Compound & Symmetry & Theory & Result \\
\hline
Hf3Ru3GeAs2 & P-62m, no. 189 & DFT (PBEsol) & unit cell volume (Z = 1) 142.5 Å³ \\
AgCuAl & P-3m1 & DFT (r2SCAN) & cell volume V (6 atoms) 86.51 Å³; volume per atom 14.42 Å³ \\
radium zirconium fluoride RaZr2F10 & C2/c, no. 15 & DFT (r2SCAN) & unit cell volume 822.1 Å³; number of atoms in the cell 52 \\
Cu2AlGaSe2Te2 & C2, no. 5 & hybrid DFT (HSE06) & unit-cell volume 402.7 Å³; number of formula units Z 2 \\
BaTiO3 & Amm2 & SevenNet-0 (machine-learned potential) & cell volume V 136.1 Å³; number of formula units Z 2 \\
Mg2HgZnSeTe3 & Pmm2, no. 25 & DFT (PBEsol) & volume of the unit cell 244.9 Å³; number of formula units Z 1 \\
scandium indium sulfide ScInS2 & R-3m, no. 166 & DFT (r2SCAN) & unit cell volume (hexagonal axes) 271.9 Å³; number of formula units Z 3 \\
intermetallic MnCoNi14 & Amm2, no. 38 & MEAM (force field) & unit-cell volume 352.7 Å³; number of atoms in the cell 32 \\